BEu$_2$IN$_2$ [P2$_1$/m]
functional: r2SCAN
effective electron mass in the b direction: 0.38 m0
electron effective mass m$_e$* at 6° to [101]: 0.44 m0
electron effective mass m$_e$* at 8° to [10−1]: 0.68 m0

AlGaAs$_2$(001) [zincblende (100)]/GaP(100) heterostructure, lattice match 2
functional: r2SCAN+rVV10 with dielectric-dependent hybrid r2SCAN band edges
remark: not checked against measurements
VBM of AlGaAs$_2$ relative to GaP: 0.24 eV
CBM of AlGaAs$_2$ relative to GaP: -0.20 eV

La2CuPdO6 [R-3]
functional: HSE06
theoretical E$_g$^dir: 1.19 eV

HfTaW [Imma]
functional: r2SCAN
bare intraband plasma frequency ħω_p: 4.46 eV
minimum principal-axis bare plasma energy ħω_p,min: 4.12 eV
solar absorptance of an opaque sample: 40 %
visible light transmission (VLT) through a 10 nm film: 14 %
absorptive part ε$_2$ of the interband dielectric function averaged from 800 to 2500 nm: 36

MoNbSe$_8$Ta$_2$ [P-6m2], vanadium-for-niobium substitution, substituted fraction x = 1/4
functional: MACE-MPA-0 (machine-learned potential)
remark: doubtful: it includes the strain energy of another functional's geometry
energy of substitution: 0.42 eV

CuF$_{11}$Hf$_2$ [C2/c]
functional: r2SCAN shifted to the HSE06 gap
refractive index for 589 nm light polarised parallel to the b-axis: 1.63
n at 589 nm along the indicatrix axis 22° from the crystallographic c axis: 1.66
n(589 nm) at 63° from the a axis: 1.75

CuAlSe$_2$(110)/NaCl(110) heterostructure
functional: r2SCAN+rVV10 with HSE06 band edges
VBM of CuAlSe$_2$ relative to NaCl: 3.56 eV
CBM of CuAlSe$_2$ relative to NaCl: -0.812 eV

Ga$_2$In$_6$Mg [Immm]
functional: r2SCAN
Bader volume averaged over Mg sites: 9.9 Å3
Bader volume averaged over In sites: 27.6 Å3
Bader volume averaged over Ga sites: 21.6 Å3